{"formula": "rhombohedral MgBaS2", "sg": "R-3m", "xc": "DFT (PBEsol)", "cell volume V (hexagonal axes, 12 atoms) [Å³]": 289.2}
{"formula": "rhombohedral OsAlMn2O6", "sg": "R3", "xc": "r2SCAN+U", "cell volume V (hexagonal axes, Z = 3) [Å³]": 307.5, "volume per atom [Å³]": 10.25}
{"formula": "wurtzite AlN", "sg": "P63mc", "xc": "PET-MAD-S 1.6+D3(BJ) (machine-learned potential)", "cell volume V (Z = 2) [Å³]": 41.21, "volume per atom [Å³]": 10.30}
{"formula": "rhombohedral LaSeI", "sg": "R-3m", "xc": "HSEsol", "cell volume V (hexagonal axes, 18 atoms) [Å³]": 678.4}
{"formula": "monoclinic Ba2SiTe4", "sg": "P21/m", "xc": "DFT (r2SCAN)", "cell volume V [Å³]": 531.0, "number of formula units Z": 2, "volume per atom [Å³]": 37.93}
{"formula": "tetragonal Ga2AgZr", "sg": "P4/mmm", "xc": "MACE-MPA-0 (machine-learned potential)", "cell volume V (Z = 1) [Å³]": 72.01}
{"formula": "hexagonal Be2NbScC2", "sg": "P-6m2", "xc": "DFT (r2SCAN)", "cell volume V (6 atoms) [Å³]": 57.90}
{"formula": "lacunar spinel V4AlS8", "sg": "F-43m", "xc": "optB88-vdW", "cell volume V (52 atoms) [Å³]": 914.7}
{"formula": "monoclinic AgGaS2O8", "sg": "C2/m", "xc": "r2SCAN+rVV10", "cell volume V (24 atoms) [Å³]": 286.8, "volume per atom [Å³]": 11.95}
{"formula": "tetragonal SrLiAs", "sg": "P4/nmm", "xc": "hybrid DFT (HSE06)", "cell volume V [Å³]": 139.8, "number of atoms in the cell": 6}
{"formula": "HfVSi2", "sg": "Cmmm", "xc": "DFT (PBE)", "cell volume V (Z = 2) [Å³]": 122.0}
{"formula": "trigonal silicon carbide", "sg": "P3m1", "xc": "DFT (PBE)", "cell volume V (10 atoms) [Å³]": 105.5}
{"formula": "monoclinic Si6CSn2Ge3", "sg": "Cm", "xc": "DFT (PBE)", "cell volume V [Å³]": 508.8, "number of formula units Z": 2}
{"formula": "tetragonal PtScY", "sg": "P4/nmm", "xc": "DFT (PBEsol)", "cell volume V [Å³]": 134.7, "number of atoms in the cell": 6, "volume per atom [Å³]": 22.45}
{"formula": "tetragonal PdZn2O4", "sg": "P4122", "xc": "hybrid DFT (HSE06)", "cell volume V [Å³]": 306.0, "number of atoms in the cell": 28}
{"formula": "Sr2FeP2O8", "sg": "C2/m", "xc": "PBE+U", "cell volume V (26 atoms) [Å³]": 391.0, "volume per atom [Å³]": 15.04}
{"formula": "orthorhombic tridymite (silicon dioxide)", "sg": "C2221", "xc": "DFT (PBE)", "cell volume V [Å³]": 374.7, "number of atoms in the cell": 24, "volume per atom [Å³]": 15.61}
{"formula": "nadorite (PbSbO2Cl)", "xc": "HSE06+D3", "cell volume V (Z = 4) [Å³]": 361.2}
{"formula": "BaCd5", "sg": "P6/mmm", "xc": "DFT (PBEsol)", "cell volume V [Å³]": 151.8, "number of atoms in the cell": 6}
{"formula": "rock-salt PbTe", "sg": "Fm-3m", "xc": "HISS", "cell volume V [Å³]": 274.5, "number of atoms in the cell": 8}
{"formula": "TiAl3-type Ga3Ta", "xc": "DFT (PBE)", "cell volume V [Å³]": 128.4, "number of formula units Z": 2}
{"formula": "bcc Fe", "sg": "Im-3m", "xc": "DFT (PBE)", "cell volume V [Å³]": 23.00, "number of atoms in the cell": 2}
{"formula": "hexagonal Mo3SiC2", "sg": "P63/mmc", "xc": "DFT (r2SCAN)", "cell volume V (Z = 2) [Å³]": 142.6}
{"formula": "V5Cu", "sg": "P4/mmm", "xc": "BEEF-vdW", "cell volume V [Å³]": 80.09, "number of formula units Z": 1}